r2SCAN+U run on Sr₂CoRuO₆ [C2/m] finished: phonon contribution to the Helmholtz free energy (T = 50 K) = 58 meV/atom, phonon contribution to the Helmholtz free energy (T = 100 K) = 56 meV/atom, phonon contribution to the Helmholtz free energy (T = 200 K) = 45 meV/atom, phonon contribution to the Helmholtz free energy (T = 298 K) = 26 meV/atom, phonon contribution to the Helmholtz free energy (T = 600 K) = -69 meV/atom, phonon contribution to the Helmholtz free energy (T = 1000 K) = -253 meV/atom
PBEsol+DMFT run on NbCr₃C₄ [Pm3̄m] finished: highest long-lived on-site d-electron moment in the paramagnetic (PM) phase = 0.836 μB, maximum equal-time d-shell moment = 2.067 μB, mass enhancement factor = 1.900
r2SCAN+rVV10 run on cubic Ca₃BiN (110) covered by SiO₂ (100) (P4₁2₁2) finished: minimum interfacial distance = 1.67 Å
PET-OMat-S (machine-learned potential) run on Au2ZnSiTe4 [I-4], on the lattice of Ag2ZnSiTe4 (remark: without LO-TO splitting) finished: highest-frequency Γ mode without LO–TO splitting = 296 cm^-1
r2SCAN+SOC run on InAlAs₂ [R3m] finished: Sa (undoped, 600 K) = -512 μV K⁻¹, Sa (undoped, 900 K) = -335 μV K⁻¹, thermoelectric power of the undoped crystal parallel to the c axis at 600 K = -796 μV K⁻¹, thermoelectric power of the undoped crystal parallel to the c axis at 900 K = -558 μV K⁻¹
PET-OMat-S (machine-learned potential) run on NiLi8 [I4/mmm] finished: bulk modulus B = 19 GPa
r2SCAN run on YZnSi [I41md] finished: worst-axis resistivity scaling figure of merit ρ0 × λ = 17.5 ×10⁻¹⁶ Ω m²
r2SCAN+U run on RaMnF₆ [R3̄m] finished: electron effective mass = 3.60 m_e
r2SCAN+U+rVV10 run on CsRbFe₂Cl₈ [C2/m] finished: energy above hull (E_hull) = 33 meV/atom, theoretical density = 2.62 g/cc
B1WC run on Cs₂Ba₂PAs [P4mm] finished: theoretical direct band gap = 1.734 eV
r2SCAN+rVV10 run on amorphous Ta₀.₄Hf₀.₂₈Al₀.₁₆Zr₀.₁₆O₂.₁₂ (remark: a learned potential made the glass) finished: optical dielectric constant = 4.13, ε_static = 17.4
r2SCAN+rVV10 run on ZnGa2As2 [P3m1] finished: ΔEf = -0.3 eV per atom
r2SCAN+rVV10 run on C₁₂H₁₁N₅O₂S [Pc] finished: cell volume per atom = 10 Å3/atom
r2SCAN run on Ca₂TaN₃ [Cmc2₁], temperature: 300 K finished: phonon thermal conductivity along the a axis = 12 W/m·K, κL,b = 13 W/m·K, lattice thermal conductivity along [001] = 19 W/m·K
SG4 run on Pb₃SnS₃Se [R3m] (remark: doubtful: it includes the strain energy of another functional's geometry) finished: ΔEf = -0.5 eV per atom
HSE06 run on rutile titanium dioxide, Nb replacing Ti complexed with a vacancy on the Ti sublattice (NbTi–VTi) (remark: sensitive to the host's soft mode; the host may rearrange around Nb_Ti–v_Ti(+1); the host may rearrange around v_Ti(0)) finished: binding energy (positive = bound) for (Nb_Ti-V_Ti)⁺¹ from Nb_Ti⁺¹ + V_Ti⁰ = 0.13 eV
r2SCAN run on Sc₄MgRu [P4/mmm] finished: logarithmic volume derivative of the magnetic moment = 0.64, bulk modulus −V(∂P/∂V) = 64.2 GPa
r2SCAN+rVV10 run on TiSe₂/WS₂ monolayer junction finished: work of adhesion W_adh for rigid separation = 0.278 J/m^2, equilibrium interlayer distance deq = 3.40 Å, contact work function = 5.52 eV, E_vac(with sheet) − E_vac(without sheet) = -0.103 eV
r2SCAN run on Pd₄AgTe [P2₁/m] finished: absorption cross section per unit volume of a small sphere in water from 400 to 700 nm = 19 μm²/μm³, absorption cross section per unit volume of a small sphere in water from 700 to 1350 nm = 5.2 μm²/μm³
r2SCAN run on orthorhombic Cu₄SnS₄ finished: ΔEf = -0.3 eV per atom [expt.: formation enthalpy -327.7 kJ/mol (298 K, EMF)]
LDA run on cadmium chloride, freestanding sheet finished: EA = 4.3 eV
r2SCAN run on V₆NiGa(210) slab [Pm3̄] finished: surface energy per unit area = 2.5 J/m^2
PBEsol run on Pt₂GeSi [Pmn2₁] finished: electron-phonon mass enhancement parameter λ = 0.405, electron mean free path at room temperature = 7.925 nm
r2SCAN+rVV10 shifted to the HSE06 gap run on K₂Mg₂BiSb [P4mm] finished: RI at 589 nm (polarization ⊥ c) = 3.42, refractive index for 589 nm light polarised parallel to the c-axis = 3.38